Computed values

2H-WS2 (space group P63/mmc), Ge on W's site; DD-RSH-CAM (remark: further charges may be stable); ZPL for capture of a valence-band hole (initial charge state -2) 1.01 eV; reorganisation energy λ for hole capture by a centre of charge -2 0.04 eV; luminescence peak if a centre of charge -2 captures a hole radiatively 0.97 eV; PL band width W(300 K) for hole capture by the -2 state 0.11 eV